Computed values

| Crystal | Symmetry | Case | Theory | Remark | Result |
|---|---|---|---|---|---|
| molybdenum diarsenide | C2/m | - | r2SCAN | - | superconducting transition temperature for μ* = 0.10 1.4 K; superconducting transition temperature for μ* = 0.16 0.26 K |
| Ba2CuSbO6 | Fm-3m | - | r2SCAN+U | - | magnetic moment 0.00 Bohr magnetons per atom |
| F6KMoZn | Imma | - | r2SCAN+U | - | electron DOS effective mass 0.60 mₑ; effective density of states at the conduction band edge at 300 K 1.2e+19 per cm³; spacing of the two lowest conduction bands in the spin channel of the CBM 0.48 eV; effective hole mass 32 mₑ; density of states effective mass of holes 22 mₑ; effective valence band density of states (300 K) 2.6e+21 per cm³ |
| LaNaS3Tl2 | P21/m | - | r2SCAN+rVV10 | - | modulus of rigidity 13.8 GPa; tensile modulus 35.1 GPa |
| F8MgNbO2V | Cm | - | SCAN+rVV10 | - | formation energy -3.26 eV atom⁻¹ |
| AlCaS4Tl | Cmcm | on the lattice of CaInAlS4 | r2SCAN | - | avg. NN distance rNN 2.356 Å; ⟨d⟩ from the Tl site to its 4 NNs 2.547 Å |
| YSe deposited on GaN(000-1) | - | - | r2SCAN with HSE06 band edges | this method failed its lab check | Schottky barrier Φn 0.13 eV; Schottky barrier Φp 3.02 eV |
| C14H15ClN2 | P21 | - | r2SCAN+rVV10 shifted to the HSE06 gap | - | n (λ = 589 nm, E at 31° to a) 1.65; refractive index n along [010] at λ = 589 nm 1.72; n (λ = 589 nm, E at 38° to c) 1.84 |